DFT results

formula & space group & method & result \\
\hline
monoclinic Nb$_4$WAl & C2/m & HSE12s & cell volume (12 atoms) 206.9 Å³; volume per atom 17.24 Å³ \\
V2RuNi3 & P4/mmm & GGA-PBEsol & unit cell volume (6 atoms) 69.80 Å³; volume per atom 11.63 Å³ \\
monoclinic SrH$_4$O$_2$Br$_2$ & C2/m & GGA-PBEsol & volume of the unit cell (18 atoms) 373.6 Å³ \\
tetragonal Ba$_2$AlTaO$_6$ & P4/mmm & GGA-PBEsol & unit-cell volume 127.8 Å³; number of atoms in the cell 10 \\
orthorhombic MnSeO$_4$ & Cmcm & r2SCAN+U & unit cell volume (24 atoms) 317.5 Å³ \\
tetragonal Mn$_4$PtPd$_2$Ni$_3$ & P4mm & MACE-MPA-0 (machine-learned potential) & cell volume 137.2 Å³; number of formula units Z 1 \\
orthorhombic NiScGaO$_4$ & Imma & r2SCAN+U & unit cell volume 303.0 Å³; number of formula units Z 4 \\
NbIr2 & I41/amd & r²SCAN & cell volume V (24 atoms) 365.8 Å³ \\
cubic W$_3$Ti & Fm-3m & mBEEF & unit cell volume (Z = 4) 245.5 Å³ \\
cubic MgRh$_2$Al & Fm-3m & GGA-PBEsol & unit-cell volume (Z = 4) 219.2 Å³ \\
Ga3BAs4 & P3m1 & MACE-MPA-0 (machine-learned potential) & cell volume 171.0 Å³; number of formula units Z 1; volume per atom 21.37 Å³ \\
tetragonal RuIn$_3$ & P4$_2$/mnm & r2SCAN+rVV10 & unit cell volume (16 atoms) 355.0 Å³; volume per atom 22.19 Å³ \\
InAl2As2Sb & Imm2 & GGA-PBEsol & volume of the unit cell 317.4 Å³; number of formula units Z 2 \\
hexagonal KSrCO$_3$F & P-6m2 & LDA & unit-cell volume 104.1 Å³; number of formula units Z 1 \\
monoclinic Bi$_4$Te$_4$SO & P2/m & SCAN+rVV10 & unit-cell volume 294.5 Å³; number of atoms in the cell 10 \\
triclinic Ba$_2$CaRuSb$_3$ & P1 & r²SCAN & cell volume 1855 Å³; number of atoms in the cell 56 \\
orthorhombic ordered AlP$_{0.8}$As$_{0.2}$ & Imm2 & GFN1-xTB (tight binding) & volume of the conventional unit cell (20 atoms) 429.1 Å³ \\
Ga2TeSe & P63mc & LDA & unit cell volume (8 atoms) 209.7 Å³ \\
Be4Te3S & Pm & HSE06+D3 & volume of the unit cell 173.7 Å³; number of formula units Z 1 \\
cubic ordered GaSb$_{0.75}$P$_{0.25}$ & P-43m & GGA-PBE & conventional cell volume (8 atoms) 218.8 Å³; volume per atom 27.35 Å³ \\
Ir5Pt & P4/mmm & HSE & volume of the conventional unit cell 85.05 Å³; number of formula units Z 1; volume per atom 14.18 Å³ \\
ScInGaN3 & P3m1 & PET-OMat-S+D3(BJ) (machine-learned potential) & unit cell volume (Z = 1) 66.99 Å³; volume per atom 11.16 Å³ \\
B1 PbTe & - & HSE06+D3 & unit cell volume 261.4 Å³; number of formula units Z 4; volume per atom 32.68 Å³ \\
rhombohedral ZrWTi$_3$C$_5$ & R3m & GGA-PBEsol & unit cell volume (hexagonal axes) 314.9 Å³; number of formula units Z 3; volume per atom 10.50 Å³ \\
Ba2Ga3Si & P6/mmm & PET-OMat-S (machine-learned potential) & conventional cell volume (Z = 2) 340.9 Å³ \\
orthorhombic BaCuInS$_3$ & Cmcm & r²SCAN & unit-cell volume 532.1 Å³; number of atoms in the cell 24 \\
alpha-CuGaO$_2$ & - & B3LYP & volume of the conventional unit cell (hexagonal axes, Z = 3) 136.0 Å³; volume per atom 11.33 Å³ \\
monoclinic NaLa$_2$IrO$_6$ & P2$_1$/c & r²SCAN & unit cell volume (Z = 2) 267.2 Å³ \\
triclinic Bi$_2$Sb$_2$TeS$_5$ & P-1 & r2SCAN+D4 & unit cell volume 547.2 Å³; number of formula units Z 2 \\
Ni3Pd5Ag2Cu2In4 & Cm & SevenNet-0 (machine-learned potential) & unit-cell volume (Z = 2) 503.2 Å³ \\
FePd8Zn2 & Immm & r²SCAN & unit-cell volume 325.8 Å³; number of formula units Z 2 \\
monoclinic ScAgF$_4$ & P2$_1$/c & HSE & cell volume V (Z = 2) 186.1 Å³ \\